Calculated properties

compound	symmetry	theory	mean atomic volume [Å³/atom]
palladium copper silicide (PdCu₄Si)	C2/m	DFT (r2SCAN)	12.2